Computed values

crystal, symmetry, method, remark, result
magnesium zinc titanium oxide MgZnTi2O6, "R3, no. 146", DFT-HSE06, -, cell volume V (hexagonal axes) 307.5 Å³; number of formula units Z 3
TiTaMo intermetallic, "P3m1, no. 156", DFT-r2SCAN, -, cell volume V (3 atoms) 50.16 Å³; volume per atom 16.72 Å³
AlBN2, "P-4m2, no. 115", DFT (LDA), -, cell volume V (4 atoms) 31.35 Å³
platinum palladium germanide PtPdGe2, "Pmn21, no. 31", DFT-r2SCAN, -, cell volume V (Z = 2) 130.3 Å³; volume per atom 16.29 Å³
Nb3Mn intermetallic, "P4/nmm, no. 129", DFT-r2SCAN, not the ground state, cell volume V 137.5 Å³; number of atoms in the cell 8; volume per atom 17.19 Å³
vanadium molybdenum nitride VMoN2, "P4/mmm, no. 123", DFT-PBE, -, cell volume V 38.67 Å³; number of atoms in the cell 4
palladium platinum nickel sulfide PdPt2NiS8, "C2/m, no. 12", HSE06+D3, -, cell volume V (Z = 2) 458.2 Å³
Y4O3S3, "P2/m, no. 10", DFT-r2SCAN, -, cell volume V 187.1 Å³; number of formula units Z 1
beryllium hafnium nitride BeHfN2, "P63mc, no. 186", DFT-r2SCAN, -, cell volume V 83.12 Å³; number of formula units Z 2
HgCdSeTe, "P3m1, no. 156", DFT-PBEsol, -, cell volume V (8 atoms) 252.2 Å³
tin lead silicide Sn2PbSi5, "Cm, no. 8", DFT-HSE06, -, cell volume V 408.8 Å³; number of formula units Z 2
CrAl8, I4/mmm, r²SCAN+rVV10, -, cell volume V (18 atoms) 279.3 Å³